Computed values

## trigonal RuMn$_2$C$_6$As$_6$ in P-31m
hybrid DFT (HSE06) results
bulk modulus: 21 GPa

## monoclinic ordered Cd$_{0.5}$Zn$_{0.5}$O in Cm
SG4 results
computed gap between filled and empty levels: 0.000 eV

## rhombohedral barium metaborate in R-3c, mobile holes (h⁺)
r2SCAN + spin-orbit coupling results
Seebeck coefficient at 900 K (doping 1e+18 per cm³): 776 μV/K
Seebeck coefficient at 900 K (doping 1e+19 per cm³): 577 μV/K
Seebeck coefficient at 900 K (doping 1e+20 per cm³): 378 μV/K
Seebeck coefficient at 900 K (doping 1e+21 per cm³): 177 μV/K

## indium monophosphide, migration of the gallium interstitial, 1+ charge state
DFT (r2SCAN) results
migration barrier (in all three dimensions): 1.09 eV

## WSe2 in P63/mmc, Ga migration by the interstitial mechanism, bulk 2H, charge +1
DFT (r2SCAN) results
remark: r2SCAN's barrier changed by -0.13 eV from the smaller supercell to the larger, so it may not be converged in the cell's size
migration barrier (within the (0 0 1) plane): 1.36 eV
upper bound on the migration barrier (in all three dimensions): 4.17 eV

## monoclinic CrGaF$_4$ in C2/c
r2SCAN+U results
hole mass (along c): 0.86 m_e
hole mass (along b): 2.4 m_e
hole mass (normal to the bc plane): 22 m_e

## orthorhombic Li$_3$IO$_4$ in Pmn2$_1$
DFT (r2SCAN) results
energy above hull: 121 meV/atom
cohesive energy: 3.59 eV/atom
density: 3.56 g/cm³
formation energy with spin-orbit coupling: -1.413 eV/atom

## orthorhombic AuCu$_3$Zr$_4$ in Pmm2
DFT (r2SCAN) results
computed band gap with spin-orbit coupling: 0.00 eV